Computed values

crystal; symmetry; functional; result
beryllium nickel hafnium sulfide BeNiHfS4; Pnma, No. 62; r2SCAN+rVV10; volume of the unit cell (Z = 4) 493.1 Å³
MgNiPtIn; F-43m; r²SCAN; "volume of the unit cell 249.9 Å³; number of atoms in the cell 16"
Hf3Zr3PtPd intermetallic; R3, No. 146; DFT-LDA; volume of the unit cell (hexagonal axes, 24 atoms) 451.6 Å³
RbAgTe; P-6m2; vdW-DF3-opt2; volume of the unit cell (Z = 1) 102.2 Å³
indium gallium arsenide InGa3As4; Cm, No. 8; GFN1-xTB (tight binding); "volume of the unit cell 389.8 Å³; number of formula units Z 2; volume per atom 24.36 Å³"
barium molybdenum antimonide BaMoSb2; I4/mmm, No. 139; GGA-PBEsol; volume of the unit cell (Z = 4) 446.2 Å³
lanthanum titanium osmium oxide LaTiOsO6; P2/c, No. 13; r²SCAN; volume of the unit cell (Z = 2) 240.8 Å³
In3PAs2; P3m1, No. 156; PET-OMAD-S (machine-learned potential); volume of the unit cell (Z = 1) 163.6 Å³
ThCr2Si2-type Co2LaSi2; -; GGA-PBEsol; volume of the unit cell (10 atoms) 155.6 Å³
Hg3CdTe4; Pc; PET-MAD-S 1.6+D3(BJ) (machine-learned potential); "volume of the unit cell 556.2 Å³; number of atoms in the cell 16"
Ti4CN; I-4m2, No. 119; PET-OMAD-S (machine-learned potential); "volume of the unit cell 152.9 Å³; number of atoms in the cell 12; volume per atom 12.74 Å³"
MnFeIr2; I-4m2; HSE; "volume of the unit cell (8 atoms) 111.5 Å³; volume per atom 13.94 Å³"
Sc5Sb4Te; I4/m, No. 87; GGA-PBEsol; "volume of the unit cell 487.1 Å³; number of atoms in the cell 20"
GaInNAs; R3m, No. 160; GGA-PBE; volume of the unit cell (hexagonal axes, Z = 3) 236.9 Å³
magnesium aluminum telluride MgAl2Te4; I-4, No. 82; GGA-PBEsol; "volume of the unit cell 444.4 Å³; number of atoms in the cell 14"
Fr3HBrCl; C2/m; HSE; volume of the unit cell (Z = 4) 1079 Å³